zincblende BePo by DFT-r2SCAN -> electron occupation of the 6p subshell per polonium atom 4.0, band center ε_6p − E_VBM of occupied Po states -2.86 eV
Ag2HfBr6(20-25) surface (#148) by r2SCAN+D4 -> surface energy σ 0.19 J/m^2
MnP-type NiGe, uniaxial [001] strain of +1% by DFT-HSE06 -> min. optical phonon freq. at Γ (imag. as negative) 108.0 cm^-1
In2Si2O7 (#12), F_O, 4i site at (0.39, 0, 0.72), under the growth conditions most favorable for the defect by r2SCAN with HSE06 band edges (remark: further charges may be stable) -> energy of defect formation with the Fermi level at the gap centre -0.39 eV
LaScPt2 (#38) by DFT-r2SCAN -> bare intraband plasma frequency ħω_p 4.03 eV, minimum unscreened plasma energy over polarizations 2.81 eV, lowest-energy plasmon 12.15 eV, solar absorptance of an opaque sample 47 %, VLT (10 nm film) 28 %, width of the hyperbolic region 0.00 eV
La2CoRhSi4 (#38) by DFT-r2SCAN -> 5d-projected local density of states at the Fermi level per eV per lanthanum atom 0.67, 4f-projected local density of states at the Fermi level per eV per lanthanum atom 0.082, 3d-projected local density of states at the Fermi level per eV per cobalt atom 0.61, 4d-projected local density of states at the Fermi level per eV per rhodium atom 0.43, 3p-projected local density of states at the Fermi level per eV per silicon atom 0.23
MgGeTe2 (#166), Te_Ge, defect formation energy minimized over growth conditions by r2SCAN+rVV10 with HSE06 band edges (remark: further charges may be stable) -> charge-state +2 formation energy (EF at the VB maximum) 0.83 eV, charge-state +1 formation energy (EF at the VB maximum) 0.99 eV, charge-state 0 formation energy (EF at the VB maximum) 1.16 eV
W3Mo3Pt2 (#115), biaxial ε∥ = -2.4%, (001) plane by DFT-r2SCAN -> density of electronic states g(E) within roughly 0.2 eV on either side of the Fermi level 0.742 states/eV per atom, E(ε) − E(0) 16.24 meV atom⁻¹, average in-plane normal stress (+ tensile, − compressive) -7.261 GPa
Sr2Mg2Pd2Sn3Ge (#5) by DFT-r2SCAN -> heat of formation -0.61 eV per atom
AuSeO4 (#2) by r2SCAN+rVV10 -> electron occupation of the 5d subshell per gold atom 9.1, band center ε_5d − E_VBM of occupied Au states -3.12 eV, electron occupation of the 4p subshell per selenium atom 1.5, band center ε_4p − E_VBM of occupied Se states -7.35 eV, electron occupation of the 2p subshell per oxygen atom 4.7, band center ε_2p − E_VBM of occupied O states -4.50 eV
TlCu2MoCl8 (#2) by r2SCAN+U+rVV10 -> convex hull distance ΔE_hull 86 meV atom⁻¹, mass density 3.97 g cm⁻³, formation energy per atom including spin-orbit coupling -0.902 eV per atom
MgSeO3·2H2O (P21/c), electrons by r2SCAN with spin–orbit coupling -> peak τ-scaled power factor σS²/τ at 300 K 7.0 ×10¹⁰ W/(m K² s), peak τ-scaled power factor σS²/τ at 600 K 15 ×10¹⁰ W/(m K² s), peak τ-scaled power factor σS²/τ at 900 K 18 ×10¹⁰ W/(m K² s)
SrPb3S4 (R-3m) by DD-RSH-CAM -> calculated electronic band gap 1.42 eV
alpha-NaOH (#63), mobile holes (h⁺) by r2SCAN with spin–orbit coupling -> peak τ-scaled power factor σS²/τ at 300 K 31 ×10¹⁰ W/(m K² s), peak τ-scaled power factor σS²/τ at 600 K 58 ×10¹⁰ W/(m K² s), peak τ-scaled power factor σS²/τ at 900 K 73 ×10¹⁰ W/(m K² s)
Co2CuGe2 (Pmma) by DFT-r2SCAN -> mass density 8.62 g cm⁻³, energy above the lowest-energy combination of other phases 25 meV atom⁻¹, energy of cohesion 4.28 eV per atom, DOS at the Fermi level 0.41 per eV per atom
HoYN2 (#166) by r2SCAN shifted to the HSE06 gap -> long-wavelength index of refraction 2.94, electronic dielectric constant 8.66, real part of the complex refractive index at 589 nm 3.02, static electronic birefringence 0.000, Δn(589 nm) 0.003, direct optical absorption onset E_onset at 1 μm⁻¹ 1.46 eV
ScNbPt2Sn2 (#31) by r2SCAN with spin–orbit coupling (remark: The undoped crystal's own electrons and holes change the coefficient by 10 μV/K or more up to 10¹⁸ per cm³ at 600 K and up to 10¹⁹ at 900 K, and the second set's often at heavier doping and lower temperature too. Those values, of which some even have their sign reversed, hang on the gap, and on giving electrons and holes the same relaxation time. HSE06 gives these bands a gap of 0.88 eV) -> intrinsic Saa(300 K) 274 μV/K, intrinsic Saa(600 K) 140 μV/K, intrinsic Saa(900 K) 90 μV/K, intrinsic b-axis thermopower at 300 K -749 μV/K, intrinsic b-axis thermopower at 600 K -370 μV/K, intrinsic b-axis thermopower at 900 K -179 μV/K
Mn2N (P-31m) by DFT-r2SCAN -> magnetic moment 0.00 μ_B/atom
InVO4-III by HSE06+D3 -> bulk modulus B0 92 GPa [experiment: bulk modulus 69 GPa (CrVO4-type)]
ZrSnSe4 (Pmn21), sheet, 1 layer by optB88-vdW -> cleavage energy 0.36 J/m^2
V6W5Mn (#71) by DFT-r2SCAN -> ⟨V_Bader⟩(V) 10.3 Å^3, ⟨V_Bader⟩(W) 18.9 Å^3, ⟨V_Bader⟩(Mn) 14.0 Å^3
Hf4AgSnN2 (#187) by PET-OMat-S (machine-learned potential) -> elastic stiffness coefficient c44 68.21 GPa, νH 0.298, longitudinal wave speed cL in a polycrystal 4.404 km/s, speed of sound (shear waves, polycrystal) 2.363 km/s, Debye temperature from elastic wave velocities 308.5 K
In2Se5 (#12) by r2SCAN+rVV10 -> hole effective mass along b 0.69 m0, mh at 5° to the (001) plane normal 1.4 m0, mh* (5° from a) 2.6 m0
SrCaMgP2 (#36) by r2SCAN+rVV10 -> mass density 2.89 g cm⁻³, energy above the lowest-energy combination of other phases -20 meV atom⁻¹, energy of cohesion 3.89 eV per atom
Lu5Ge3 (#193) by DFT-r2SCAN -> V/N 22.8 Å³/atom
K2(H6TeO6)(NO3)2·2H2O (P21/c) by DFT-r2SCAN -> stiffness coefficient c11 28.9 GPa, stiffness coefficient c12 14.7 GPa, stiffness coefficient c13 18.1 GPa, stiffness coefficient c22 66.9 GPa, stiffness coefficient c23 17.1 GPa, stiffness coefficient c33 32.9 GPa
SnSe (#156), biaxial ε∥ = -1.2%, (0001) plane by r2SCAN+rVV10 -> out-of-plane strain ε⊥ for the (0001) orientation 1.558 %
TiGeSe3 (#62) by r2SCAN+rVV10 shifted to the HSE06 gap -> RI at 589 nm (along a) 3.88, refractive index nb at 589 nm 3.26, n (E ∥ c, λ = 589 nm) 3.54
Mn2AlCr3S8 (#166), 600 K by DFT-r2SCAN -> a-axis κph within one 100 nm crystallite 4.7 W m⁻¹ K⁻¹, b-axis lattice thermal conductivity of a single 100 nm grain 4.7 W m⁻¹ K⁻¹, c-axis lattice thermal conductivity of a single 100 nm grain 4.2 W m⁻¹ K⁻¹
CsPS2 (#166) by MACE-MPA-0 (machine-learned potential) (remark: without LO-TO splitting) -> highest phonon wavenumber at q = 0 (without LO–TO splitting) 294 cm^-1
KYO2 (#194) by DFT (LDA) -> calculated Eg (direct) 4.029 eV
Ba2AuZn5 (#63) by DFT-r2SCAN -> N(EF) including spin-orbit coupling 0.51 per eV per atom